Computed values

[r²SCAN] NbPdGa2 [No. 123]: ρλ along the worst axis = 12.6 ×10⁻¹⁶ Ω m²
[r²SCAN] Ti2Mn3Ge [P63/mmc]: Ti 3d partial density of states at the Fermi level per eV per Ti atom = 0.69, Mn 3d partial density of states at the Fermi level per eV per Mn atom = 0.49, Ge 4s partial density of states at the Fermi level per eV per Ge atom = 0.019, Ge 4p partial density of states at the Fermi level per eV per Ge atom = 0.11
[r²SCAN+rVV10] La2MgN [No. 74]: net magnetic moment μ = 0.1 μ_B/atom
[r²SCAN] NbSn2 on AlN(0001): specific interfacial energy = 2.05 J/m²
[HSE06] C12H9NO3 [No. 2]: computed smallest valence-to-conduction band separation at the same k-point = 2.48 eV, computed band gap including spin-orbit coupling = 2.48 eV
[r²SCAN+rVV10 with HSE06 band edges] vertical HfNI/SnS heterostructure of monolayers: conduction band offset of HfNI with respect to SnS = -0.962 eV
[r²SCAN] LiAcPt2Sn2 [No. 164]: ε2^inter(3 eV) = 9.6, ε2^inter(5 eV) = 7.0
[r²SCAN + SOC] Sr(BrO3)2·H2O [No. 15], p-type carriers (remark: The holes are so heavy that they may hop rather than move in bands, which the calculation assumes): S (300 K, doping 1e+18 cm⁻³) = 775 uV/K, S (300 K, doping 1e+19 cm⁻³) = 576 uV/K, S (300 K, doping 1e+20 cm⁻³) = 378 uV/K, S (300 K, doping 1e+21 cm⁻³) = 182 uV/K